| Compound | Space group | Case | Functional | Remark | Result | measured |
|---|---|---|---|---|---|---|
| NASICON-type NaSn2(PO4)3 | R-3c | Cl_O, Wyckoff position 36f (0.02, 0.19, 0.91), at the chemical potential limit most favorable to the defect | r2SCAN with HSE06 band edges | - | formation energy in the 0 charge state with the Fermi level at the valence band maximum 3.03 eV; formation energy in the -1 charge state with the Fermi level at the valence band maximum 6.81 eV | - |
| C3H14FInN2O6P2 | P-1 | - | r2SCAN+rVV10 | - | energy above the hull (EAH) 59 meV per atom; cohesive energy E_c 4.20 eV per atom; density 2.40 g/cc | - |
| (Cl2)(AsF6) | C2/m | - | r2SCAN+rVV10 shifted to the HSE06 gap | - | refractive index (589 nm, 24° from c) 1.58; n (λ = 589 nm, E at 11° to a) 2.42; b-axis refractive index at 589 nm 2.80 | - |
| Heusler NbRu2Ga | Fm-3m | - | HSE06 hybrid DFT | without LO-TO splitting | maximum zone-center phonon frequency (no LO-TO splitting) 253 cm^-1 | - |
| P-4m2 AlGaAs2(112) [zincblende (110)] on I-42d CdSnP2(110), fit 3 | - | - | r2SCAN+rVV10 with dielectric-dependent hybrid r2SCAN band edges | not checked against measurements | valence band offset ΔE_v (positive if lower in CdSnP2) -0.01 eV; conduction band offset ΔE_c (positive if lower in CdSnP2) 0.55 eV | - |
| Pd3Al | I4/mcm | - | r2SCAN meta-GGA | - | real part of the relative permittivity at 633 nm -3.1; ε_2 at 633 nm 23 | - |
| Gd3GaCl3 | Pm-3m | - | r2SCAN+rVV10 | - | magnetic moment per atom 0.00 μB per atom | - |
| K2AgBaBr5 | Cmc21 | - | r2SCAN+rVV10 | - | energy above the hull (EAH) 50 meV per atom; cohesive energy E_c 3.41 eV per atom; density 4.00 g/cc | - |
| Pd3PtIn4 | R-3m | - | r2SCAN meta-GGA | - | stiffness matrix element C11 200 GPa; stiffness matrix element C12 117 GPa; stiffness matrix element C13 102 GPa; stiffness matrix element C33 206 GPa; stiffness matrix element C44 27.2 GPa; stiffness matrix element C14 -18.3 GPa | - |
| AgNiS2 | R-3m | - | r2SCAN meta-GGA | - | reflectance (λ = 450 nm) 43 %; reflectance (λ = 550 nm) 38 %; reflectance (λ = 633 nm) 34 %; reflectance (λ = 650 nm) 32 % | - |
| HfVSn4 | I4/mcm | - | r2SCAN meta-GGA | - | atomic volume 22.6 Å^3/atom | - |
| CaScRh | P4/nmm | - | r2SCAN meta-GGA | - | reflectance (λ = 450 nm) 45 %; reflectance (λ = 550 nm) 38 %; reflectance (λ = 633 nm) 51 %; reflectance (λ = 650 nm) 55 % | - |
| Ba2CuO3 | Immm | Y substituting for Ba, 10% Y | r2SCAN meta-GGA | - | average DOS within approximately ±0.4 eV of the Fermi level 0.173 states/eV per atom | - |
| Cu3Ag4 | I4mm | - | r2SCAN meta-GGA | - | average Bader charge of Cu 0.07 e; average Bader charge of Ag -0.05 e | - |
| Bi2TeO6(010) [Cmce]/Rb2S3(010) [Cmc21] | - | - | r2SCAN+rVV10 | - | ideal work of separation (W_sep) 0.784 J m⁻²; shortest interatomic distance across the interface 2.69 Å; dipole-induced potential shift at the interface 2.40 eV | - |
| Hf2MnRh | P4/mmm | - | DFT (PBEsol) | doubtful | average v_F 3.078 10⁵ m/s | - |
| NiPtHfO6 | P42nm | - | r2SCAN+U | - | largest local spin moment inside an integration sphere 1.56 μB; E(best non-AM order) − E(best AM order) -84 meV per magnetic atom | - |
| Ta4Mo3 | I4/mmm | -1% [100] uniaxial strain | DFT (PBEsol) | - | average DOS within approximately ±0.2 eV of the Fermi level 0.788 states/eV per atom; energy relative to the unstrained structure 1.241 meV per atom; σ_uniaxial (tensile > 0) -2.554 GPa | - |
| HZO (HfZrO4) | Cmmm | small hole polaron | r2SCAN meta-GGA | - | self-trapping energy 0.34 eV; trap level above the valence band edge 1.58 eV; energy cost of the lattice distortion 1.24 eV; hopping barrier 0.30 eV | - |
| NiPt2S6 | P-31m | - | r2SCAN+rVV10 | - | atomic volume 18.2 Å^3/atom | - |
| Ga3PBi2 | P4/mmm | - | r2SCAN meta-GGA | - | atomic volume 22.6 Å^3/atom | - |
| beta-vanadium pentoxide | - | - | r2SCAN, of the electrons alone, at long wavelengths | - | optical anisotropy Δn 0.633; refractive index n 2.472 | V2O5 (Pmmn): refractive index 2.42 |
| Li2Ca2NdYF12 | P1 | - | r2SCAN0 | - | density 4.25 g/cc; decomposition energy ΔE_d (compound minus competing phases) 21 meV per atom | - |
| LiAg2PSe4 | I-4 | - | r2SCAN meta-GGA | - | m_e* 0.24 m_e | - |